DFT results

- Sc2ZrAs2Se2 (P2_1/m): PET-MAD, harmonic, at constant volume, on a structure that the potential relaxed and DFT didn't harmonic heat capacity at 298 K by a learned potential 165.2 J/(mol K)
- MnAuSn (F-43m), element: Mn: a learned potential, harmonic, at constant volume, on a structure that the potential relaxed and DFT didn't harmonic heat capacity at 298 K by a learned potential 72.3 J/(mol K)
- Ca3B2N4 (R-3m): a learned potential, harmonic, at constant volume, on a structure that the potential relaxed and DFT didn't harmonic heat capacity at 298 K by a learned potential 160.2 J/(mol K)
- LiSr3SbO6 (R-3c), element: Sb: a learned potential, harmonic, at constant volume, on a structure that the potential relaxed and DFT didn't harmonic heat capacity at 298 K by a learned potential 223 J/(mol K)
- Sr2Y5As4 (P-3m1), element: Sr: a learned potential, harmonic, at constant volume, on a structure that the potential relaxed and DFT didn't harmonic heat capacity at 298 K by a learned potential 263 J/(mol K)
- CaMgOsH6 (F-43m), element: H: a learned potential, harmonic, at constant volume, on a structure that the potential relaxed and DFT didn't harmonic heat capacity at 298 K by a learned potential 110.7 J/(mol K)
- RbSrAs (R-3m), element: Sr: a learned potential, harmonic, at constant volume, on a structure that the potential relaxed and DFT didn't harmonic heat capacity at 298 K by a learned potential 73.2 J/(mol K)
- LiMnGeF7 (C2): a learned potential, harmonic, at constant volume, on a structure that the potential relaxed and DFT didn't harmonic heat capacity at 298 K by a learned potential 199 J/(mol K)
- copper ditelluride (CuTe2) (Pnnm): a learned potential, harmonic, at constant volume, on a structure that the potential relaxed and DFT didn't harmonic heat capacity at 298 K by a learned potential 73.2 J/(mol K)
- Zr8H9 (F-43m): a learned potential, harmonic, at constant volume, on a structure that the potential relaxed and DFT didn't harmonic heat capacity at 298 K by a learned potential 218 J/(mol K)
- KPt2Te2 (R-3m), element: Te: a learned potential, harmonic, at constant volume, on a structure that the potential relaxed and DFT didn't harmonic heat capacity at 298 K by a learned potential 120.5 J/(mol K)
- CaLu2Ag2S5 (C2/m): a learned potential, harmonic, at constant volume, on a structure that the potential relaxed and DFT didn't harmonic heat capacity at 298 K by a learned potential 233 J/(mol K)
- AgSb5S8 (P-1): a learned potential, harmonic, at constant volume, on a structure that the potential relaxed and DFT didn't harmonic heat capacity at 298 K by a learned potential 325 J/(mol K)
- GdScWO6 (P321): a learned potential, harmonic, at constant volume, on a structure that the potential relaxed and DFT didn't harmonic heat capacity at 298 K by a learned potential 169.2 J/(mol K)
- LiCd2BrCl4 (R3m): a learned potential, harmonic, at constant volume, on a structure that the potential relaxed and DFT didn't harmonic heat capacity at 298 K by a learned potential 186.4 J/(mol K)
- InTaS3I (Cmc21): PET-OMat, harmonic, at constant volume, on a structure that the potential relaxed and DFT didn't harmonic heat capacity at 298 K by a learned potential 138.0 J/(mol K)
- TaCrH3 (P4/nmm), element: H: a learned potential, harmonic, at constant volume, on a structure that the potential relaxed and DFT didn't harmonic heat capacity at 298 K by a learned potential 53.5 J/(mol K)
- sodium aluminum fluoride (Na3AlF6) (R3): a learned potential, harmonic, at constant volume, on a structure that the potential relaxed and DFT didn't harmonic heat capacity at 298 K by a learned potential 206 J/(mol K) [experiment: Na3AlF6 (cryolite, P21/c): heat capacity 222 J/(mol K) (289 to 328 K, mean over the temperature range)]
- AuAlGeSe4 (Pc), element: Au: a learned potential, harmonic, at constant volume, on a structure that the potential relaxed and DFT didn't harmonic heat capacity at 298 K by a learned potential 161.7 J/(mol K)
- NaCu3In5 (P6/mmm), element: Na: a learned potential, harmonic, at constant volume, on a structure that the potential relaxed and DFT didn't harmonic heat capacity at 298 K by a learned potential 217.8 J/(mol K)